Calculated properties

We ran PBEsol on GaAlNAs (Pmm2) and found that its cell volume (Z = 1) is 64.17 Å³.

When Li1 Mg1 Pd6 Sr6 (C2/m) is calculated with PET-MAD-S 1.6 (machine-learned potential), the unit-cell volume (28 atoms) is 719.2 Å³ and the volume per atom is 25.69 Å³.

We ran PET-OMat-S (machine-learned potential) on Co3 Mo1 Si5 (I-4m2) and found that its volume of the conventional unit cell is 241.2 Å³, its number of atoms in the cell is 18 and its volume per atom is 13.40 Å³.

We ran PBE on B6 Co11 Zn6 (Pmmm) and found that its unit cell volume (Z = 1) is 230.5 Å³ and its volume per atom is 10.02 Å³.

We ran HSE06 on Be2 Mg1 Se3 (Cc) and found that its volume of the conventional unit cell (24 atoms) is 475.7 Å³.

When B2 MgSc (Pm-3m) is calculated with r2SCAN+rVV10, the volume of the unit cell (Z = 1) is 46.26 Å³.

When TiW2Al5 (P4/mmm) is calculated with EAM (force field), the volume of the conventional unit cell (8 atoms) is 136.3 Å³.

When Ga5 Ru2 Sr1 (Immm) is calculated with PBEsol, the unit cell volume is 290.8 Å³ and the number of formula units Z is 2.

We ran PET-OMat-S (machine-learned potential) on C4 V2 W1 Zr1 (C2/m) and found that its volume of the conventional unit cell (16 atoms) is 165.7 Å³.

When Mg1 O6 Sn2 V1 (R-3) is calculated with r2SCAN+U, the cell volume V (hexagonal axes) is 691.8 Å³ and the number of atoms in the cell is 60.

When Na1 Tl1 (P4/mmm) is calculated with r2SCAN, the volume of the unit cell is 54.32 Å³ and the number of atoms in the cell is 2.

We ran PBEsol on MgZn3F8 (Immm) and found that its unit cell volume is 274.9 Å³, its number of atoms in the cell is 24 and its volume per atom is 11.45 Å³.

We ran r2SCAN-L on Cd1 Hg1 Se6 Zn4 (P3m1) and found that its volume of the conventional unit cell (Z = 1) is 301.7 Å³.

We ran r2SCAN+rVV10 on Br7 Cl1 Sn4 (Pm) and found that its conventional cell volume is 360.5 Å³ and its number of formula units Z is 1.

We ran r2SCAN on K1 Na1 O4 Sb2 (C2) and found that its unit cell volume is 291.4 Å³, its number of formula units Z is 2 and its volume per atom is 18.21 Å³.

When I2 Sr1 (Fm-3m) is calculated with PET-OMAD-S (machine-learned potential), the volume of the conventional unit cell is 493.4 Å³, the number of atoms in the cell is 12 and the volume per atom is 41.11 Å³.